non-SCC DFTB+LJ (tight binding) gives C₃₀H₁₈ (#15) (at 6 GPa) an electron band mass of 2.67 m_0.